{"formula": "C14 Mn2Ti", "xc": "r²SCAN", "EFG tensor eigenvalue Vzz for Ti [×10²¹ V/m²]": -1.01, "EFG asymmetry parameter η at the Ti site": 0.72, "Ti NQCC (absolute value) [MHz]": 6.03, "highest nuclear quadrupole resonance frequency of titanium [MHz]": 1.22}
{"formula": "CdLiRb2Br5", "sg": "Cmc2_1, orthorhombic", "xc": "r2SCAN+rVV10", "EFG tensor eigenvalue Vzz for Li [×10²¹ V/m²]": 0.092, "EFG asymmetry parameter η at the Li site": 0.72, "Li NQCC (absolute value) [MHz]": 0.089, "highest nuclear quadrupole resonance frequency of lithium [MHz]": 0.048, "EFG tensor eigenvalue Vzz for Cd [×10²¹ V/m²]": -6.80, "EFG asymmetry parameter η at the Cd site": 0.57}
{"formula": "RhFe2O", "sg": "P3m1, trigonal", "xc": "r²SCAN", "EFG tensor eigenvalue Vzz for O [×10²¹ V/m²]": 4.04, "EFG asymmetry parameter η at the O site": 0.00, "O NQCC (absolute value) [MHz]": 2.50, "highest nuclear quadrupole resonance frequency of oxygen [MHz]": 0.750}
{"formula": "Sn2La6CN", "sg": "Fm-3m, cubic", "xc": "r²SCAN", "EFG tensor eigenvalue Vzz for N [×10²¹ V/m²]": 0.00}
{"formula": "Cr2CoSeS3", "sg": "Imm2, orthorhombic", "xc": "r²SCAN", "EFG tensor eigenvalue Vzz for Se [×10²¹ V/m²]": 3.17, "EFG asymmetry parameter η at the Se site": 0.06}
{"formula": "AcBr3", "sg": "P6_3/m, hexagonal", "xc": "r2SCAN+rVV10", "EFG tensor eigenvalue Vzz for Ac [×10²¹ V/m²]": -5.66, "EFG asymmetry parameter η at the Ac site": 0.00, "EFG tensor eigenvalue Vzz for Br [×10²¹ V/m²]": -7.47, "EFG asymmetry parameter η at the Br site": 0.51, "Br NQCC (absolute value) [MHz]": 55.7, "highest nuclear quadrupole resonance frequency of bromine [MHz]": 29.1}
{"formula": "Sc2Mn4Ga3C3", "sg": "C2/c", "xc": "r²SCAN", "EFG tensor eigenvalue Vzz for Sc [×10²¹ V/m²]": -1.14, "EFG asymmetry parameter η at the Sc site": 0.30, "Sc NQCC (absolute value) [MHz]": 6.07, "highest nuclear quadrupole resonance frequency of scandium [MHz]": 1.29}
{"formula": "PdTl2KF6", "sg": "P2_1/c, monoclinic", "xc": "r²SCAN", "EFG tensor eigenvalue Vzz for K [×10²¹ V/m²]": -1.92, "EFG asymmetry parameter η at the K site": 0.99, "K NQCC (absolute value) [MHz]": 2.81, "highest nuclear quadrupole resonance frequency of potassium [MHz]": 1.62, "EFG tensor eigenvalue Vzz for Tl [×10²¹ V/m²]": -6.55, "EFG asymmetry parameter η at the Tl site": 0.20}